Computed values

Formula	Space group	Case	Method	Result
Sr2La10Ga10HfSiO36	P3	-	DFT-r2SCAN	density 7.15 g/cm³; energy above competing phases 32 meV/atom; cohesive energy 6.10 eV/atom
CrTe2	Cmce	-	r²SCAN+rVV10	absorption of a small sphere in water (400 to 700 nm) 16 μm²/μm³; absorption of a small sphere in water (700 to 1350 nm) 11 μm²/μm³
Ag2Te2S	C2/m, #12	-	r²SCAN+rVV10	shear modulus 7.6 GPa; Young's modulus 21.9 GPa; Poisson ratio 0.43; density 6.25 g/cm³; hydrostatic bulk modulus 51.6 GPa; universal anisotropy index 2.4
C15H14BrN3O2S	P-1	-	r²SCAN+rVV10	electron mass (at 31° from the normal to the bc plane) 2.6 m_e; electron mass (at 6° from [1−1−1]) 6.7 m_e; electron mass (at 22° from [11−1]) 19 m_e
CoNi2Zn8	Immm, #71	-	DFT-r2SCAN	plasma frequency 4.23 eV; rms Fermi velocity 6.12 ×10⁵ m/s; resistivity times mean free path 18.0 ×10⁻¹⁶ Ω m²; lowest plasma frequency 2.83 eV; highest plasma frequency 5.24 eV; resistivity times mean free path along best axis 11.8 ×10⁻¹⁶ Ω m²
Mg2Cu2Zn	Immm	-	DFT-r2SCAN	reflectance (450 nm) 72 %; reflectance (550 nm) 69 %; reflectance (633 nm) 80 %; reflectance (650 nm) 82 %
KSnCl2F	P21/m, #11	-	r²SCAN+rVV10	field gradient Vzz (F) 8.83 ×10²¹ V/m²; field gradient's asymmetry (F) 0.05
ZnGaSb2	I-42d, #122	121Sb Mössbauer spectroscopy	r²SCAN+rVV10	isomer shift against InSb (Sb) 0.10 mm/s; quadrupole coupling (Sb) -2.53 mm/s; field gradient Vzz (Sb) 5.77 ×10²¹ V/m²; field gradient's asymmetry (Sb) 0.78
Ca2YPt4Ga3	P-4m2	-	DFT-r2SCAN	states at the Fermi level per eV per atom of its element (Ca 3d) 0.35; states at the Fermi level per eV per atom of its element (Y 4d) 0.70; states at the Fermi level per eV per atom of its element (Pt 5d) 0.25; states at the Fermi level per eV per atom of its element (Ga 4s) 0.047; states at the Fermi level per eV per atom of its element (Ga 4p) 0.48
La4SbAs2Se	P2/m, #10	-	r²SCAN+rVV10	states at the Fermi level per eV per atom of its element (Se 4p) 0.042
Sc3ZrCu2	P4mm, #99	-	DFT-r2SCAN	resistivity times mean free path along worst axis 28.0 ×10⁻¹⁶ Ω m²; spin polarisation of current 8 %
Cu3Cr4(PO4)6	P-1, #2	-	r²SCAN+U	elastic constant (C44) 83.0 GPa; elastic constant (C55) 53.3 GPa; elastic constant (C66) 53.6 GPa; elastic constant (C14) -14.2 GPa; elastic constant (C15) -14.9 GPa; elastic constant (C16) 1.4 GPa
LaAgTeS	R-3m, #166	-	r²SCAN+rVV10	mean Bader basin volume (Ag) 22.9 Å³; mean Bader basin volume (La) 21.9 Å³; mean Bader basin volume (Te) 36.5 Å³; mean Bader basin volume (S) 29.6 Å³
Au3Ag4Pd2In3	P3m1, #156	-	DFT-HSE06	density of states within about 0.4 eV of the Fermi level 0.279 states/eV per atom
Nb2Rh2In	I4/mmm, #139	-	PBEsol+DMFT	largest lasting moment of a d shell in the paramagnet 0.116 μB; largest instantaneous moment of a d shell 1.718 μB; mass enhancement of the quasiparticles 1.126
CoRh5Zn4	P4/mmm, #123	-	DFT-r2SCAN	largest spin moment within a sphere 2.46 μB
Fe5Sn	P-3m1, #164	-	SCAN	net magnetic moment 2.2 μB per atom
ordered Mg2.5Zn0.5Ga2	P4/mmm, #123	-	DFT-r2SCAN	density 4.21 g/cm³
HfTiCAs	P63mc	-	DFT-r2SCAN	resistivity times mean free path along worst axis 19.2 ×10⁻¹⁶ Ω m²
Ba2InAlSe5	Cmc21, #36	-	r²SCAN+rVV10	gap slope with pressure 9.4 meV/GPa; theoretical gap slope with log volume -0.38 eV; theoretical least direct gap slope with log volume -0.38 eV; hydrostatic bulk modulus 40.0 GPa
C20H22O4	C2, #5	-	r²SCAN+rVV10	elastic constant (C46) 0.3 GPa
Ba4BiSbO	I4mm, #107	-	r²SCAN+rVV10	mean electron effective mass 0.25 electron masses
Nd4GeS3	I4/mmm	-	r²SCAN+rVV10	shear modulus 52 GPa; Young's modulus 130 GPa
Pr4B4O11F2	C2/c, #15	-	DFT-r2SCAN	electrons per atom (filled shells, F 2p) 5.6; band centre from the valence band top (filled shells, F 2p) -3.71 eV